vacancy-ordered double perovskite caesium hexachloroplumbate(IV) by DFT-PBEsol -> conventional cell volume 1132 Å³, number of formula units Z 4
triclinic InHSe (P-1) by r²SCAN+D3(BJ) -> conventional cell volume 147.9 Å³, number of formula units Z 2
rhombohedral GaInO3 (R-3) by SevenNet-l3i5 (machine-learned potential) -> conventional cell volume (hexagonal axes) 348.2 Å³, number of formula units Z 6
tetragonal perovskite barium metatitanate by DFT-PBE -> conventional cell volume (5 atoms) 67.56 Å³
orthorhombic Cu2In4SbPTe4 (C222) by rev-vdW-DF2 -> conventional cell volume (24 atoms) 735.4 Å³, volume per atom 30.64 Å³
tetragonal Hg2CuSbS4 (I-42m) by r²SCAN+SOC -> conventional cell volume (Z = 2) 392.5 Å³
rhombohedral Na6Ag7 (R-3m) by r²SCAN+rVV10 -> conventional cell volume (hexagonal axes, 39 atoms) 838.5 Å³
orthorhombic ZnTiMoO6 (Pbcn) by DFT-HSE06 -> conventional cell volume 384.8 Å³, number of atoms in the cell 36
orthorhombic LuGaAlN3 (Imm2) by RPBE -> conventional cell volume 132.5 Å³, number of atoms in the cell 12, volume per atom 11.04 Å³
tetragonal Ba2ReO4 (I4/mmm) by r²SCAN+rVV10 -> conventional cell volume (Z = 2) 215.2 Å³
tetragonal MgCdSn2P4 (I-4) by PET-OMat-S+D3(BJ) (machine-learned potential) -> conventional cell volume 398.2 Å³, number of atoms in the cell 16
triclinic PbMgIn4Al4F30 (P-1) by r²SCAN+rVV10 -> conventional cell volume 487.2 Å³, number of formula units Z 1
rhombohedral scandium monosulphide (R3m) by DFT-r2SCAN -> conventional cell volume (hexagonal axes) 214.3 Å³, number of formula units Z 6, volume per atom 17.86 Å³
monoclinic Sc2ZrTe4 (C2/m) by rev-vdW-DF2 -> conventional cell volume (14 atoms) 391.0 Å³
orthorhombic Hf4OsIrGe2 (Amm2) by DFT-r2SCAN -> conventional cell volume (16 atoms) 292.6 Å³
monoclinic TbMn8Ge3 (C2/c) by DFT-PBE -> conventional cell volume (48 atoms) 662.9 Å³, volume per atom 13.81 Å³
tetragonal Mg4Pd3In (P4/mmm) by PET-MAD-S 1.6 (machine-learned potential) -> conventional cell volume 136.1 Å³, number of formula units Z 1, volume per atom 17.02 Å³
monoclinic SbSeCl (C2/m) by BEEF-vdW -> conventional cell volume 375.4 Å³, number of formula units Z 4
orthorhombic lead tin tetrafluoride (Amm2) by DFT-HSE06 (remark: doubtful: it relaxed to a cell whose proportions differ from the given one's by over 8%) -> conventional cell volume 225.1 Å³, number of atoms in the cell 12
monoclinic PdPt2SbTe (P21/m) by rMS-RPBEl -> conventional cell volume 199.9 Å³, number of formula units Z 2
TaAs (P63/mmc) by DFT-r2SCAN -> conventional cell volume 70.20 Å³, number of atoms in the cell 4
orthorhombic V7WCN5 (Amm2) by DFT-PBE -> conventional cell volume (28 atoms) 278.4 Å³
hexagonal Pt2PbBi (P-6m2) by DFT-r2SCAN -> conventional cell volume (4 atoms) 90.88 Å³
Na3VNF5 (P-1) by r²SCAN+U -> conventional cell volume (Z = 2) 324.2 Å³, volume per atom 16.21 Å³